DFT results

Within GGA-PBE, TiCuAl [P3m1] is found to have a unit cell volume of 44.93 Å³ and a number of atoms in the cell of 3.